* ordered In<sub>0.5</sub>Ga<sub>0.5</sub>As (space group No. 122): hybrid DFT (HSE06) calculated minimum direct band gap 0.86 eV, calculated band gap with SOC 0.76 eV; vs experiment: In0.5Ga0.5As (alloy): band gap 0.8 eV (polycrystal, 100 K, direct, n = 5e16 to 2.5e18 cm-3, photoconductivity); In0.5Ga0.5As (alloy, F-43m): band gap 0.75 eV
* La<sub>3</sub>O<sub>3</sub>S (space group No. 148): hybrid DFT (HSE06) calculated minimum direct band gap 1.05 eV, calculated band gap with SOC 0.89 eV
* Y<sub>4</sub>Ca<sub>3</sub>Te<sub>8</sub> (space group No. 12): r2SCAN+rVV10 intraband plasma frequency 3.11 eV, Fermi velocity v<sub>F</sub> (rms) 6.74 ×10⁵ m/s, ρλ 34.4 ×10⁻¹⁶ Ω m², min. plasma freq. 2.91 eV, maximum plasma energy ħω_p 3.24 eV, product of bulk resistivity and mean free path (ρ<sub>0λ</sub>) along the optimal axis 32.5 ×10⁻¹⁶ Ω m²
* Au<sub>3</sub>AgLa<sub>4</sub> (space group No. 25): DFT (r2SCAN) n(Au 5d) per atom summed over filled states 9.5, DOS-weighted average of E − E<sub>F</sub> over occupied Au 5d states -5.00 eV
* L12 PdCo<sub>3</sub> (111) surface, 4.1 Å thick film: MACE-MPA-0 (machine-learned potential) E<sub>surf</sub> 1.77 J m-2
* C<sub>13</sub>H<sub>6</sub>CrO<sub>5</sub> (space group No. 2): r2SCAN+rVV10 calculated E<sub>gap</sub> 1.20 eV
* Ba3In2WO9 (space group P-3m1), holes: r2SCAN + SOC peak τ-scaled power factor σS²/τ at 300 K 20 ×10¹⁰ W/(m K² s), peak τ-scaled power factor σS²/τ at 600 K 35 ×10¹⁰ W/(m K² s), peak τ-scaled power factor σS²/τ at 900 K 41 ×10¹⁰ W/(m K² s)
* ZnPd<sub>2</sub>Y<sub>5</sub> (space group No. 140): DFT (r2SCAN) (remark: metallic, and in good metals electrons carry most of the heat) ratio of bulk to shear moduli (K/G) 4.03, longitudinal sound velocity 3.70 km s⁻¹, transverse elastic wave velocity v<sub>t</sub> 1.60 km s⁻¹, Debye-averaged speed of sound 1.81 km s⁻¹, Debye temperature (Θ<sub>D</sub>) 184 K, lower limit of lattice thermal conductivity 0.45 W/(m K)
* SnZn<sub>2</sub>AuSr (space group No. 44): DFT (LDA) heat of formation -0.46 eV/atom
* orthorhombic InAgSe<sub>2</sub>, conduction-band electrons: r2SCAN + SOC (remark: The undoped crystal's own electrons and holes change the coefficient by 10 μV/K or more up to 10¹⁸ per cm³ at 900 K, and the second set's often at heavier doping and lower temperature too. Those values hang on the gap, and on giving electrons and holes the same relaxation time. r2SCAN usually makes a gap too narrow. HSE06 gives these bands a gap of 0.99 eV) Seebeck coefficient S at T = 300 K and doping concentration 1e+18 cm⁻³ -173 μV/K, Seebeck coefficient S at T = 300 K and doping concentration 1e+19 cm⁻³ -57 μV/K
* TiZr<sub>5</sub>N<sub>6</sub> (space group No. 187): DFT (r2SCAN) heat of formation -1.85 eV/atom
* L21 InAu<sub>2</sub>Sc (111) surface, outermost layer In, subsurface Au and, on the other side, outermost layer Au, subsurface Sc: DFT (r2SCAN) mean E<sub>surf</sub> 1.12 J m-2, average of the principal surface stresses (mean of both faces, tension positive) 1.6 N/m
* full-Heusler SnPd<sub>2</sub>Hf, under biaxial strain of +1.6% in the (001) plane, other dimensions fixed: hybrid DFT (HSE06) lowest ω<sub>opt</sub>(Γ) (< 0 if imaginary) 82.59 1/cm
* Pm-3m Ni<sub>3</sub>Si(100) deposited on P6<sub>3</sub>/mmc Tl(10-10): r2SCAN+rVV10 W<sub>sep</sub> 2.53 J m-2, shortest nearest-neighbor distance across the interface 2.50 angstrom, work function difference (Ni<sub>3</sub>Si minus Tl) 1.51 eV
* Y<sub>2</sub>Sr<sub>3</sub>O<sub>6</sub> (space group No. 139): r2SCAN shifted to the HSE06 gap zero-frequency electronic refractive index 1.86, electronic part of the relative permittivity (ε<sub>el</sub>) 3.46, n(589 nm) 1.90, zero-frequency electronic birefringence Δn(0) 0.055, optical birefringence at 589 nm 0.061, Abbe number V<sub>d</sub> 36
* CuSrAs (space group No. 194): HSE06 + SOC intrinsic a-axis thermopower at 300 K 420 μV/K, intrinsic a-axis thermopower at 600 K 206 μV/K, intrinsic a-axis thermopower at 900 K 153 μV/K, intrinsic c-axis thermopower at 300 K 414 μV/K
* HfBaSe<sub>3</sub> (space group No. 2): PET-MAD-S 1.6 (machine-learned potential) lowest ω<sub>opt</sub>(Γ) (< 0 if imaginary) 30.71 1/cm
* Cu<sub>5</sub>O<sub>10</sub>P<sub>2</sub> (space group No. 2): r2SCAN+U+rVV10 calculated E<sub>gap</sub> 1.94 eV
* Pm-3m CuAu3(100) on F-43m BN(100): r2SCAN+rVV10 shortest nearest-neighbor distance across the interface 1.94 angstrom, interface dipole (ID) 0.65 eV
* Zn<sub>3</sub>Ag<sub>2</sub>Ca<sub>2</sub> (space group No. 12): DFT (r2SCAN) 400–700 nm absorption cross section per volume of a sphere in water in the small-particle limit 27 μm²/μm³, 700–1350 nm absorption cross section per volume of a sphere in water in the small-particle limit 3.5 μm²/μm³
* 2H-WS<sub>2</sub> (space group No. 194), Hf<sub>W</sub>: DD-RSH-CAM ZPL (h⁺ capture at q = -2) 0.90 eV, Franck-Condon shift d<sub>FC</sub> for capture of a hole by a center of charge -2 0.02 eV, luminescence band maximum for radiative capture of a hole by the defect with charge -2 0.89 eV, spectral width of the emission at T = 300 K (h⁺ capture, initial q = -2) 0.07 eV
* Ag4Zn7In4SnTe16 (space group I-4): hybrid DFT (HSE06) heat of formation -0.45 eV/atom
* Zn<sub>4</sub>Pt<sub>2</sub>Ca (space group No. 136): DFT (r2SCAN) N(E<sub>F</sub>) including spin-orbit coupling 0.29 per eV per atom, atomization energy per atom with SOC 3.24 eV/atom
* NpTl<sub>4</sub>S<sub>4</sub> (space group No. 12): r2SCAN+rVV10 net magnetization 0.33 μ_B/atom